Calculated properties

Q: What does r²SCAN + spin-orbit coupling give for K2AgSb (Cmcm)?
A: The energy separation of the spin-split valence bands is 0.00 meV, the valence-band spin-splitting strength α_v is 0.00 eV Å, the spin splitting Δ_CB is 0.00 meV and the conduction-band spin-splitting coefficient α is 0.00 eV Å.

Task: estimate the r²SCAN + spin-orbit coupling result for Tl3SbSe3 (P2_13).
Answer: energy separation of the spin-split valence bands 15 meV and spin splitting Δ_CB 65 meV

Task: estimate the r²SCAN + spin-orbit coupling result for CaLa2ZrO6 (R-3).
Answer: energy separation of the spin-split valence bands 0.00 meV, valence-band spin-splitting strength α_v 0.00 eV Å, spin splitting Δ_CB 0.00 meV and conduction-band spin-splitting coefficient α 0.00 eV Å

Q: What does r²SCAN + spin-orbit coupling give for Rb2PdH4 (P4_2/mnm)?
A: The energy separation of the spin-split valence bands is 0.00 meV, the valence-band spin-splitting strength α_v is 0.00 eV Å, the spin splitting Δ_CB is 0.00 meV and the conduction-band spin-splitting coefficient α is 0.00 eV Å.

Q: What does r²SCAN + spin-orbit coupling give for GeP2Se6 (R3)?
A: The energy separation of the spin-split valence bands is 73 meV, the spin splitting Δ_CB is 0.00 meV and the conduction-band spin-splitting coefficient α is 0.21 eV Å.

Task: estimate the r²SCAN + spin-orbit coupling result for P2H (C2/m).
Answer: energy separation of the spin-split valence bands 0.00 meV, valence-band spin-splitting strength α_v 0.00 eV Å, spin splitting Δ_CB 0.00 meV and conduction-band spin-splitting coefficient α 0.00 eV Å

Q: What does r²SCAN + spin-orbit coupling give for C14H14ClNO4 (P-1)?
A: The energy separation of the spin-split valence bands is 0.00 meV, the valence-band spin-splitting strength α_v is 0.00 eV Å, the spin splitting Δ_CB is 0.00 meV and the conduction-band spin-splitting coefficient α is 0.00 eV Å.

Task: estimate the r²SCAN + spin-orbit coupling result for NaBeBO3 (P-1).
Answer: energy separation of the spin-split valence bands 0.00 meV, valence-band spin-splitting strength α_v 0.00 eV Å, spin splitting Δ_CB 0.00 meV and conduction-band spin-splitting coefficient α 0.00 eV Å

Q: What does r²SCAN + spin-orbit coupling give for CaZr2F10 (C2/c)?
A: The energy separation of the spin-split valence bands is 0.00 meV, the valence-band spin-splitting strength α_v is 0.00 eV Å, the spin splitting Δ_CB is 0.00 meV and the conduction-band spin-splitting coefficient α is 0.00 eV Å.

Task: estimate the r²SCAN + spin-orbit coupling result for AgHgInF6 (P4_2nm).
Answer: energy separation of the spin-split valence bands 3 meV and spin splitting Δ_CB 0.00 meV

Q: What does r²SCAN + spin-orbit coupling give for Rb4TlCl5 (I4/m)?
A: The energy separation of the spin-split valence bands is 0.00 meV, the valence-band spin-splitting strength α_v is 0.00 eV Å, the spin splitting Δ_CB is 0.00 meV and the conduction-band spin-splitting coefficient α is 0.00 eV Å.

Task: estimate the r²SCAN + spin-orbit coupling result for CaMgF4 (Cmc21).
Answer: energy separation of the spin-split valence bands 5 meV and spin splitting Δ_CB 0.00 meV